First-principles data

Hf5TaC4 (space group C2/m) / r2SCAN / shear modulus 74 GPa / Young's modulus 198 GPa
SrRh4P3 (space group P4/mmm) / r2SCAN / shear modulus 64.0 GPa / Young's modulus 164 GPa / Poisson ratio 0.28 / density 7.39 g/cm³ / hydrostatic bulk modulus 112 GPa / universal anisotropy index 1.5
Sc5Au2Sb (space group I4/mcm) / r2SCAN / shear modulus 33.8 GPa / Young's modulus 89.0 GPa / Poisson ratio 0.32 / density 7.03 g/cm³ / hydrostatic bulk modulus 80.6 GPa / universal anisotropy index 0.65
La4Te3S (space group R-3m) / r2SCAN+rVV10 / shear modulus 29 GPa / Young's modulus 76 GPa
SrGa2S4 (space group Fddd) / r2SCAN / shear modulus 25.3 GPa / Young's modulus 63.4 GPa / Poisson ratio 0.25 / density 3.55 g/cm³ / hydrostatic bulk modulus 41.7 GPa / universal anisotropy index 0.50
Ti2Pt (space group I4/mmm) / r2SCAN / shear modulus 78.7 GPa / Young's modulus 205 GPa / Poisson ratio 0.30 / density 10.1 g/cm³ / hydrostatic bulk modulus 173 GPa / universal anisotropy index 0.35
La3Ga4Al4 (space group Immm) / r2SCAN / shear modulus 52.8 GPa / Young's modulus 128 GPa / Poisson ratio 0.21 / density 5.40 g/cm³ / hydrostatic bulk modulus 72.3 GPa / universal anisotropy index 0.27
BaInSn (space group P63/mmc) / r2SCAN / shear modulus 21.8 GPa / Young's modulus 54.0 GPa / Poisson ratio 0.24 / density 5.87 g/cm³ / hydrostatic bulk modulus 32.6 GPa / universal anisotropy index 1.1
FeMoO4Cl (space group P4/nmm) / r2SCAN+U / shear modulus 16.6 GPa / Young's modulus 43.1 GPa / Poisson ratio 0.30 / density 3.51 g/cm³ / hydrostatic bulk modulus 19.5 GPa / universal anisotropy index 6.6
NiCoO3 (space group P-1) / r2SCAN+U / shear modulus 108 GPa / Young's modulus 276 GPa / Poisson ratio 0.28 / density 6.02 g/cm³ / hydrostatic bulk modulus 206 GPa / universal anisotropy index 0.05
MoZn3 (space group Pm-3m) / r2SCAN / shear modulus 88.9 GPa / Young's modulus 224 GPa / Poisson ratio 0.26 / density 8.66 g/cm³ / hydrostatic bulk modulus 154 GPa / universal anisotropy index 0.18
ScCoSn (space group Pnma) / r2SCAN / shear modulus 51.6 GPa / Young's modulus 130 GPa / Poisson ratio 0.26 / density 6.65 g/cm³ / hydrostatic bulk modulus 87.4 GPa / universal anisotropy index 0.17
Ca2CuAl2 (space group Immm) / r2SCAN / shear modulus 34 GPa / Young's modulus 83 GPa
La2Ni2Ag3 (space group C2/m) / r2SCAN / shear modulus 26.0 GPa / Young's modulus 70.1 GPa / Poisson ratio 0.35 / density 8.40 g/cm³ / hydrostatic bulk modulus 76.2 GPa / universal anisotropy index 0.46
HfZrNi2 (space group Amm2) / r2SCAN / shear modulus 40.3 GPa / Young's modulus 111 GPa / Poisson ratio 0.38 / density 9.89 g/cm³ / hydrostatic bulk modulus 154 GPa / universal anisotropy index 6.1
BaTbAgS3 (space group C2/m) / r2SCAN+rVV10 / shear modulus 31.2 GPa / Young's modulus 80.6 GPa / Poisson ratio 0.29 / density 5.65 g/cm³ / hydrostatic bulk modulus 64.2 GPa / universal anisotropy index 0.27